Calculated properties

With DFT-r2SCAN, we obtain for HfTiNb (C2/m) a magnitude of CQ(Ti) of 11.0 MHz, a highest Ti NQR frequency of 2.27 MHz, a principal component of the electric field gradient at the niobium site of -6.21 ×10²¹ V/m², an EFG asymmetry (Nb) of 0.31, a magnitude of CQ(Nb) of 48.1 MHz and a highest Nb NQR frequency of 7.95 MHz.

With DFT-r2SCAN, we obtain for hexagonal Pr3UO6Cl3 (P63/m) (for T = 300 K) an upper cut-off frequency enclosing 50% of the integrated spectral thermal conductivity κ(ω) for 100 nm grains of 55 1/cm and an upper cut-off frequency enclosing 90% of the integrated spectral thermal conductivity κ(ω) for 100 nm grains of 410 1/cm.

With r2SCAN+rVV10, we obtain for triclinic niobium(IV) sulfide (P1) (layer: kind 1 of 3) an exfoliation energy (E_exf) of 22.7 meV/Å², an E_exf per atom of 74 meV per atom, an exfoliation energy from a more stable stacking of 24.6 meV/Å², a N(EF) of the monolayer of 0.64 per eV per atom and a work function of the layer of 5.45 eV.

With DFT-r2SCAN, we obtain for orthorhombic NbSiO4 (Amm2) a total magnetic moment per atom of 0.00 μB per atom.

Calculations on trigonal YAl2Si2 (P-3m1) with DFT-r2SCAN yield a principal component of the electric field gradient at the yttrium site of -0.82 ×10²¹ V/m², an EFG asymmetry (Y) of 0.00, a principal component of the electric field gradient at the aluminum site of -0.21 ×10²¹ V/m², an EFG asymmetry (Al) of 0.00, a magnitude of CQ(Al) of 0.733 MHz and a highest Al NQR frequency of 0.220 MHz.

With r2SCAN+rVV10, we obtain for the AuZn(110)/lanthanum oxytelluride (103) interface (remark: this method failed a lab check: work of separation) an ideal work of separation (W_sep) of 1.08 J/m².

With MACE-MPA-0 (machine-learned potential), we obtain for cubic MgScIr4 (F-43m) an atomic volume of 16.5 Å^3/atom.

Calculations on skutterudite LaOs4Sb12 with DFT (LDA) yield a total magnetic moment per atom of 0.00 μB per atom.

With DFT-HSE06, we obtain for Bi2(SO3)3 (P21/c) a theoretical minimum direct band gap of 4.78 eV, a theoretical band-gap energy (incl. SOC) of 3.67 eV, a calculated density of 5.04 g/cm^3 and an energy relative to the most stable decomposition products of 101 meV per atom.

Calculations on triclinic C18H10Cl2N4O4 (P-1) with r2SCAN+rVV10 yield a formation energy per atom of -0.12 eV/atom.

With DFT-r2SCAN, we obtain for PtGaSi2 (P-3m1) a formation energy per atom of -0.40 eV/atom.

With DFT-r2SCAN, we obtain for CaTi2Bi2O (P4/mmm) an atomic volume of 22.3 Å^3/atom.

Calculations on monoclinic diindium selenide (C2/m) with r2SCAN+rVV10 yield an In 5s projected DOS at the Fermi level (states/eV per In atom) of 0.080, an In 5p projected DOS at the Fermi level (states/eV per In atom) of 0.24 and a Se 4p projected DOS at the Fermi level (states/eV per Se atom) of 0.11.

Calculations on rhombohedral KLi6BiO6 (R-3m) with DFT-r2SCAN yield a Froehlich coupling parameter of the electron polaron of 2.24, an electron polaron binding energy of 135 meV, a polaron mass for electrons of 0.85 m_e and an average longitudinal optical (LO) phonon energy of 59 meV.

Calculations on GaP3O9 (P21/c) with DFT-r2SCAN yield a formation energy per atom of -2.29 eV/atom.

With DFT-r2SCAN, we obtain for monoclinic EuTeO4 (P2) an atomic volume of 15.0 Å^3/atom.

Calculations on orthorhombic ordered Hf0.25Ti0.75In (Pmma) with DFT-r2SCAN yield an electronic density of states at the Fermi level N(EF) of 0.61 per eV per atom.

Calculations on CdGd3O (R-3m) with DFT-r2SCAN yield a mean density of states in a window of roughly ±0.4 eV centred on EF of 0.654 states/eV per atom and a maximum atom-resolved spin moment of 7.112 μ_B.

Calculations on tetragonal Ba4Np3S10 (I4/mmm) with r2SCAN+rVV10 yield a CBM effective mass of 4.40 m_e.

With r2SCAN with spin–orbit coupling, we obtain for electrons in monoclinic Cu2CdSnTeSe3 (Cm) (remark: The undoped crystal's own electrons and holes change the coefficient by 10 μV/K or more up to 10¹⁸ per cm³ at 300 K, up to 10¹⁹ at 600 K and up to 10¹⁹ at 900 K, and the second set's often at heavier doping and lower temperature too. Those values hang on the gap, and on giving electrons and holes the same relaxation time. r2SCAN usually makes a gap too narrow. HSE06 gives these bands a gap of 0.53 eV) a Seebeck coefficient α for a doping density of 1e+18/cm³ at 600 K of -85 uV/K, a Seebeck coefficient α for a doping density of 1e+19/cm³ at 600 K of -123 uV/K and a Seebeck coefficient α for a doping density of 1e+20/cm³ at 600 K of -89 uV/K.

With r2SCAN with HSE06 band edges, we obtain for N on the F site in monoclinic Ba3NF3 (P21/m) (Wyckoff position 2e at (0.01, 0.25, 0.11)) (remark: further charges may be stable) a 0–0 transition energy for electron capture starting from charge state -1 of 1.28 eV.

With r2SCAN+rVV10, we obtain for the nickel arsenide (10-10)/dicalcium aluminate (010) interface a shortest nearest-neighbour distance across the interface of 1.85 Å and an interfacial dipole of 1.00 eV.

Calculations on Co3Ga (P63/mmc) with DFT-r2SCAN yield an unscreened Drude plasma frequency ħω_p of 5.90 eV, a smallest principal value of unscreened ħω_p of 5.42 eV, a lowest bulk plasmon energy of 14.85 eV, a plasmonic quality factor −ε1/ε2 at 633 nm of 0.60, an opaque-surface solar absorptance α_sol of 31 % and a VLT (10 nm film) of 24 %.

With DFT-r2SCAN, we obtain for orthorhombic HfZr2Rh5 (Pbam) an ε1 at 633 nm of 3.2 and an optical dielectric constant (imaginary part, 633 nm) of 26.